Computed values

SrPd4Bi (F-43m) | r²SCAN | DOS at the Fermi level: 0.95 per eV per atom
GaZn4Sr5 (P4/mmm, tetragonal) | r²SCAN | absorption cross section per unit volume of a small sphere in water from 400 to 700 nm: 36 μm²/μm³ | absorption cross section per unit volume of a small sphere in water from 700 to 1350 nm: 7.1 μm²/μm³
In2MgSr3 (P2/m, monoclinic) | HSE03 | N(E) within ~0.4 eV of EF: 0.611 states/eV per atom
BiYTe3 (P2_1/m, monoclinic) | r2SCAN+rVV10 | vibrational free energy at 50 K: 16 meV per atom | vibrational free energy at 100 K: 8 meV per atom | vibrational free energy at 200 K: -24 meV per atom | vibrational free energy at 298 K: -68 meV per atom | vibrational free energy at 600 K: -246 meV per atom | vibrational free energy at 1000 K: -542 meV per atom
In5SnSb3Te (P1) | HSE06 + SOC | S_undoped(300 K): -176 uV/K | S_undoped(600 K): -104 uV/K | S_undoped(900 K): -84 uV/K
Ni5Sc (P6/mmm, hexagonal), Al on the Ni site (6-fold site), with 3.33% aluminum | r²SCAN (remark: doubtful) | net spin magnetization integrated over the cell: 9.142 Bohr magnetons
GaBr2F (Pnna, orthorhombic) | r2SCAN + SOC | spin splitting ΔEVB: 0.00 meV | spin-splitting coefficient αVB: 0.00 eV Å | magnitude of the conduction-band spin splitting: 0.00 meV | spin-splitting parameter α of the conduction band: 0.00 eV Å
AgTl3Rb4Br8 (R-3m, rhombohedral) | r2SCAN+rVV10 | EFG tensor eigenvalue Vzz for Tl: 3.72 ×10²¹ V/m² | quadrupole asymmetry parameter for thallium: 0.76 | EFG tensor eigenvalue Vzz for Ag: 0.74 ×10²¹ V/m² | quadrupole asymmetry parameter for silver: 0.01
LuH3 (P-3c1) | r²SCAN (remark: has imaginary modes; may be too low, without LO-TO splitting) | high-frequency edge of the phonon DOS: 1477 cm-1
LaIr2SnSb (P4/nmm) | r²SCAN | Drude plasma frequency: 3.35 eV | square root of the mean-square Fermi velocity: 5.04 ×10⁵ m/s | λ × ρ0: 22.7 ×10⁻¹⁶ Ω m² | minimum plasma frequency: 1.74 eV | largest principal plasma frequency: 3.91 eV | ρλ product along the best axis: 16.6 ×10⁻¹⁶ Ω m²
AlIn7As8 (F-43m, cubic), negative charge carriers (e⁻) | HSE06 + SOC | thermopower at 900 K for a doping level of 1e+18 cm⁻³: -255 uV/K | thermopower at 900 K for a doping level of 1e+19 cm⁻³: -113 uV/K
RuLuB4 (Pbam, orthorhombic) | r²SCAN | average Bader volume of Lu: 12.0 Å³ | average Bader volume of Ru: 13.8 Å³ | average Bader volume of B: 8.3 Å³
Al3InSb4 (P-43m, cubic), P = 3 GPa | GW (G0W0 from HSE06) | computed energy band gap: 1.59 eV
amorphous Si-Al-P-O (cation ratio Si:Al:P = 64:25:11) | r2SCAN+rVV10 (remark: a learned potential made the glass) | Cahill-Pohl lower limit to the thermal conductivity at 300 K: 1.1 W/m·K | Cahill minimum lattice thermal conductivity κ_min at high temperature: 1.2 W/m·K | longitudinal sound velocity: 6.03 km/s | shear wave velocity: 3.52 km/s
SnBi2CaO6 (R3, rhombohedral) | LDA | average volume per atom: 14.4 Å^3/atom
BaAl2Te4 (P4/nbm) | r2SCAN and r2SCAN+rVV10 | clamped-ion dielectric permittivity ε(∞): 6.18 | ionic dielectric constant: 3.09 | refractive index: 2.49 | Δn: 0.223 | reflectivity below the band gap: 0.182 | αe: 37.1 Å³ per formula unit